Calculated properties

When GaAlIn3P2As3 [#6] is calculated with SCAN (remark: doubtful: it includes the strain energy of another functional's geometry), the energy relative to the composition-weighted average of In3Ga2P2As3 and In3Al2P2As3 in their R3m forms is 0.649 meV per atom.

When Hf3Rh4 [R-3] is calculated with DFT (r2SCAN), the ΔHf is -0.94 eV/atom.

When HfAsO4F [#12] is calculated with hybrid DFT (HSE06), the high-frequency dielectric constant ε∞ is 3.19, the n is 1.78, the n_max − n_min is 0.052, the optical reflectivity at photon energies below Eg is 0.079 and the electronic polarizability αe is 9.01 Å³ per formula unit.

We ran PET-OMat-S (machine-learned potential) on tin sesquisulfide [#166] (remark: doubtful: it includes the strain energy of another functional's geometry) and found that its ΔHf is -0.36 eV/atom. Experiment gives Sn2S3 (Pnma) a formation enthalpy of -63 kcal/mol (298 K).

We ran HSE06 + SOC on free carriers (electrons) in Al2Mg3N4 [#15] and found that its thermopower S with 1e+18 carriers/cm³ at 600 K is -425 μV K⁻¹, its thermopower S with 1e+19 carriers/cm³ at 600 K is -233 μV K⁻¹ and its thermopower S with 1e+20 carriers/cm³ at 600 K is -81 μV K⁻¹.

When NiTe2/phosphorene monolayer is calculated with r2SCAN+rVV10 with HSE06 band edges (remark: this method failed a lab check: a barrier's change between two contacts, against spectra), the electron Schottky barrier is 0.723 eV and the hole Schottky barrier is 0.794 eV.

When NaCa2TiCl8 [P2/m] is calculated with hybrid DFT (HSE06), the calculated min. direct gap is 2.89 eV.

We ran r2SCAN+rVV10 on RbAuI2 [R-3m] and found that its mh* (ab plane) is 4.4 m₀ and its hole effective mass along the c axis is 0.88 m₀.

When Hg2AsCl2 [#12] is calculated with hybrid DFT (HSE06), the high-frequency dielectric constant ε∞ is 6.06, the n is 2.46, the n_max − n_min is 0.190, the optical reflectivity at photon energies below Eg is 0.178 and the electronic polarizability αe is 19.0 Å³ per formula unit.

We ran HSE06+BSE on anatase HfO2 [I41/amd] and found that its lowest direct exciton binding energy is 0.563 eV, its excitation energy of the lowest-lying bright excitonic state is 5.810 eV and its n(589 nm) with excitonic effects is 2.072. In the lab, HfO2 (phase not stated) shows a refractive index of 1.95 (infrared).

We ran DFT (r2SCAN) on MnRhSb [F-43m] and found that its g(EF) is 0.58 per eV per atom.

When free carriers (electrons) in AlGa2Te3 [#12] is calculated with HSE06 + SOC, the thermopower S with 1e+18 carriers/cm³ at 600 K is -636 μV K⁻¹, the thermopower S with 1e+19 carriers/cm³ at 600 K is -439 μV K⁻¹, the thermopower S with 1e+20 carriers/cm³ at 600 K is -253 μV K⁻¹ and the thermopower S with 1e+21 carriers/cm³ at 600 K is -110 μV K⁻¹.

When MoSeS on phosphorene is calculated with r2SCAN+rVV10 with HSE06 band edges, the CBM of MoSeS relative to phosphorene is -0.494 eV.

When B2CS [I-42d] (at 600 K) is calculated with DFT (r2SCAN), the ω at 50% κph accumulation is 236 cm^-1 and the ω at 90% κph accumulation is 486 cm^-1.

When YScCSe [P-3m1] is calculated with DFT (r2SCAN), the imaginary part of the interband dielectric function at 3 eV is 6.1 and the imaginary part of the interband dielectric function at 5 eV is 8.5.

We ran DFT (r2SCAN) on K2CaSi2O5(CO3) [P6322] and found that its avg. Bader charge (K) is 0.87 e, its avg. Bader charge (Ca) is 1.64 e, its avg. Bader charge (Si) is 3.33 e, its avg. Bader charge (C) is 2.35 e and its avg. Bader charge (O) is -1.55 e.

When C10H12CuN6S2 [#14] is calculated with r2SCAN+rVV10, the number of electrons in occupied 3d states per Cu atom is 9.2, the centre of gravity of the occupied Cu 3d states with respect to the top of the valence band is -2.55 eV, the number of electrons in occupied 2p states per C atom is 2.7, the centre of gravity of the occupied C 2p states with respect to the top of the valence band is -5.23 eV, the number of electrons in occupied 2p states per N atom is 3.5 and the centre of gravity of the occupied N 2p states with respect to the top of the valence band is -4.74 eV.

When Rb3TiCl4F2 [I4/mmm] is calculated with r2SCAN+U+rVV10, the calculated VBM–CBM gap is 2.63 eV.

We ran r2SCAN with HSE06 band edges on Pb substituting for Bi (PbBi) in bismite (bismuth(III) oxide) (at (0.02, 0.18, 0.36) on a 4e lattice site) and found that its ZPL (e⁻ capture at q = 0) is 2.68 eV, its reorganization energy for electron capture by the q = 0 defect is 0.79 eV, its average phonon energy ⟨ħω⟩ for electron trapping at a defect of charge 0 is 48 meV, its lower bound on the Huang–Rhys factor S for electron capture in charge state 0 is 16.6, its classical barrier for nonradiative electron capture in the 0 charge state is 1.12 eV and its emission maximum assuming radiative electron capture by a center of charge 0 is 1.88 eV.

We ran r2SCAN+rVV10 with HSE06 band edges on AlN (10-10) contacted by Sc2C (01-11) (remark: this method failed a lab check: a barrier's change between two metals on one substrate) and found that its electron Schottky barrier is 2.33 eV and its hole Schottky barrier is 3.31 eV.

We ran DFT (LDA) on the CoAg2Ba2O2Se2(100) surface [#139] (8.1 Å thick film) and found that its WF is 3.83 eV.

We ran r2SCAN+rVV10 on Sc2BC2 [I4/mmm] and found that its modulus of rigidity (G) is 79 GPa and its modulus of elasticity is 202 GPa.

When GePN3 [#4] is calculated with DFT (r2SCAN), the C46 is -5.9 GPa.

We ran r2SCAN+U on Fe2CrO4 [P41] and found that its C16 is 0.7 GPa.

When a neutral Zn vacancy (VZn) in stannite-type InZn2CuSe4 (Zn-rich limit) is calculated with DFT (r2SCAN), the formation energy before relaxation is 2.67 eV and the ΔM_tot is 0.0 μB.

We ran HSE06 + SOC on free carriers (electrons) in AgCsCl2 [#129] and found that its thermopower S with 1e+18 carriers/cm³ at 600 K is -452 μV K⁻¹, its thermopower S with 1e+19 carriers/cm³ at 600 K is -259 μV K⁻¹ and its thermopower S with 1e+20 carriers/cm³ at 600 K is -97 μV K⁻¹.

When AlBN2 [#26] (at 4 GPa) is calculated with DFT (PBEsol), the minimum optical phonon frequency ω_min at the Γ point (imaginary modes negative) is 250.6 cm^-1, the mean κ_lat (T = 300 K) is 89.16 W/m·K and the average lattice thermal conductivity of the isotopically pure crystal at 300 K is 90.69 W/m·K.

When MgCu2-type Os2Ce is calculated with DFT (r2SCAN), the calculated electronic band gap Eg with SOC included is 0.00 eV. Experiment gives it a band gap of 0 eV (C15 (MgCu2 type), a metal, no gap).

When WTiCSi [#160] ((0001)-plane biaxial strain: -2.4%) is calculated with PET-MAD-S 1.6 (machine-learned potential), the atomic volume is 12.6 Å³/atom.

When a statistically disordered mixed crystal of SrIn1.5Y0.5O4 [#62] is calculated with hybrid DFT (HSE06), the calculated VBM–CBM gap is 3.94 eV.

We ran r2SCAN+rVV10 with HSE06 band edges on Cu2O (110) contacted by Pd (100) (remark: this method failed a lab check: a barrier's change between two metals on one substrate) and found that its electron Schottky barrier is 1.10 eV and its hole Schottky barrier is 0.850 eV.

We ran DFT (r2SCAN) on GaAuS2 [#166] and found that its ΔHf is -0.52 eV/atom.